Calculated properties

CuNi₂AuIn₂ (Cmmm) (+1.5% uniaxial strain along [001]) was studied in DFT-r2SCAN, where its longest distance from Au to its first shell of neighbours equals 3.572 Å and its mean transverse strain equals -0.335 %.